In4Sn3O12 [P1, triclinic] (T/K = 600) was studied in r2SCAN, where its phonon thermal conductivity equals 2.1 W m-1 K-1, its isotope-pure lattice thermal conductivity (LTC) equals 2.1 W m-1 K-1, its κ_L at 100 nm grain size equals 1.8 W m-1 K-1, its thermal diffusivity due to phonons equals 0.66 mm²/s, its isochoric volumetric heat capacity equals 3.17 MJ/(m³ K) and its heat-capacity-weighted mean anharmonic linewidth relative to frequency (%) equals 7.2.

LaGdV2O8 [I-4m2, tetragonal] was studied in r2SCAN, where its effective density of states for holes at T = 300 K equals 7.3e+20 cm^-3, its ΔE to next VB (same spin) equals 0.00 eV and its energy offset to the valence-band maximum of the other spin channel equals 0.02 eV.

Within HSE06, Ti2TaAl5 [Pmmm, orthorhombic] (remark: doubtful: it includes the strain energy of another functional's geometry) is found to have a formation energy of -0.44 eV/atom.

Within r2SCAN, ZrRuIrIn [F-43m, cubic] is found to have an interband imaginary permittivity ε″ at 0.5 eV of 18, an interband imaginary permittivity ε″ at 0.75 eV of 19, an interband imaginary permittivity ε″ at 1 eV of 25, an interband imaginary permittivity ε″ at 1.25 eV of 29, an interband imaginary permittivity ε″ at 1.5 eV of 32 and an interband imaginary permittivity ε″ at 2 eV of 23.

Hf2NiCu3Al2 [P3m1] was studied in r2SCAN, where its N(E_F) with SOC equals 0.34 per eV per atom and its cohesive energy with SOC equals 4.87 eV/atom.

Within r2SCAN, SrMgCu2Ga2 [P-3m1, trigonal] is found to have a D(E_F) of 0.34 per eV per atom.

Within HSE06, a native In interstitial in BiIn3S4 [Cc, monoclinic] is found to have a donor level (+/0) above E_v of 1.19 eV and a donor level (+/0) below E_c of 0.01 eV.

Within GFN1-xTB (tight binding), β-Sn [I41/amd] (-0.5% uniaxial strain along [001]) is found to have a frequency of the lowest Γ-point optical mode (negative values denote imaginary frequencies) of -58.06 1/cm.